First-principles data

| Crystal | Space group | Functional | T_c obtained by solving the anisotropic Eliashberg equations [K] |
|---|---|---|---|
| fluorite PaO2 | - | anisotropic Eliashberg theory in PBEsol | 0.8 |
| Nb2Cd | Fmmm | anisotropic Eliashberg theory in PBEsol | 4.5 |
| Tl2Sc2C | P-3m1 | anisotropic Eliashberg theory in PBEsol | 0.0 |
| Ag2Ba | P6/mmm | anisotropic Eliashberg theory in PBEsol | 0.0 |
| LaSb3 | Pm-3m | anisotropic Eliashberg theory in PBEsol | 4.9 |
| Bi2Au3Ag | R-3m | anisotropic Eliashberg theory in PBEsol | 0.5 |
| Ti2Os | Cmcm | anisotropic Eliashberg theory in PBEsol | 1.7 |
| NaSn2Bi2 | R-3m | anisotropic Eliashberg theory in PBEsol | 2.2 |